tetragonal MoTaSi2As2 [P4mm] by DFT (PBEsol) → cell volume 92.56 Å³, number of atoms in the cell 6
monoclinic ZnCdSn2O4 [Pm] by DFT (PBE) → volume of the unit cell 134.9 Å³, number of formula units Z 1, volume per atom 16.86 Å³
cubic Pt3Mg4H6 [Im-3m] by r2SCAN meta-GGA → cell volume V (Z = 2) 275.9 Å³
CdSnGeZnO4 [Pm] by DFT (PBEsol) → unit-cell volume 112.7 Å³, number of atoms in the cell 8
orthorhombic FeTlO2 [Ima2] by r2SCAN meta-GGA → cell volume V 257.1 Å³, number of atoms in the cell 16
orthorhombic ZnCdSb2 [Pca21] by r2SCAN meta-GGA → unit cell volume 431.2 Å³, number of formula units Z 4
Ni-MOF-74 (C8H2Ni2O6) by r2SCAN+rVV10 → unit cell volume (hexagonal axes, 162 atoms) 3825 Å³
trigonal Zn3Au2Cu7 [P321] by DFT-LDA → volume of the conventional unit cell (Z = 1) 149.1 Å³
double perovskite NbYBa2O6 by DFT-LDA → cell volume V (40 atoms) 581.8 Å³
rhombohedral PN2H [R3] by r2SCAN+rVV10 → unit cell volume (hexagonal axes) 364.3 Å³, number of formula units Z 9
W2NiP3 [C2/m] by PET-OMat-S (machine-learned potential) → unit cell volume (Z = 4) 340.3 Å³
trigonal CdBe4MgTe6 [P3] by optPBE-vdW → unit cell volume 322.9 Å³, number of formula units Z 1, volume per atom 26.91 Å³
orthorhombic V3CB2 [Amm2] by PET-OMAD-S (machine-learned potential) → unit cell volume (Z = 4) 228.4 Å³
tetragonal GaCs2H4F [P4/mmm] by PBEsol+D3 → cell volume V 150.4 Å³, number of formula units Z 1, volume per atom 18.80 Å³
FeNi15Sb4 [P4/mmm] by r2SCAN meta-GGA → cell volume V 244.8 Å³, number of atoms in the cell 20
Y4BTe3 [Cmmm] by r2SCAN meta-GGA → cell volume 435.5 Å³, number of formula units Z 2
Li2PdF3Br [Amm2] by AM05 → unit cell volume 201.5 Å³, number of atoms in the cell 14
tetragonal AuPtSc2Sb2 [P-4m2] by r2SCAN meta-GGA → unit-cell volume 133.7 Å³, number of atoms in the cell 6
Ga2Al5PAs6 [Cm] by optB88-vdW → unit-cell volume (28 atoms) 650.3 Å³
cubic TiS2 by MS-PBEl → volume of the conventional unit cell 974.1 Å³, number of atoms in the cell 48, volume per atom 20.29 Å³
bcc Ta by DFT (PBEsol) → unit cell volume 35.38 Å³, number of atoms in the cell 2, volume per atom 17.69 Å³
tetragonal HfRb2Cl4Br2 [I4/mmm] by DFT (PBEsol) → unit cell volume 544.2 Å³, number of formula units Z 2
hexagonal Nb3TaC2N2 [P-6m2] by PET-OMat-S (machine-learned potential) → unit-cell volume (8 atoms) 88.78 Å³
triclinic In2SbAsS6Se2 [P1] by HSE06 hybrid DFT → volume of the unit cell (12 atoms) 352.1 Å³
rhombohedral Al6GaP6As [R3m] by HSE06 hybrid DFT → cell volume V (hexagonal axes) 875.2 Å³, number of formula units Z 3
tetragonal NiIrMo2Ge2 [P-4m2] by r2SCAN meta-GGA → conventional cell volume (6 atoms) 86.65 Å³
monoclinic C6H6N2OSe2 [P21] by r2SCAN+D3(BJ) → unit cell volume (Z = 2) 392.0 Å³
alpha-Zr [P63/mmc] by MEAM (force field) → cell volume V 46.33 Å³, number of atoms in the cell 2
tetragonal AlNiRuNb [I-4m2] by HSE06 hybrid DFT → unit cell volume 110.9 Å³, number of formula units Z 2, volume per atom 13.86 Å³
rhombohedral In2Zn3Se6 [R3] by PBEsol+D3 → cell volume V (hexagonal axes) 792.2 Å³, number of atoms in the cell 33
Cu2AlBS4 [I-4] by DFT (PBE) → cell volume V 263.4 Å³, number of atoms in the cell 16
MoOsB4 [P-6m2] by DFT (PBE) → cell volume (6 atoms) 55.68 Å³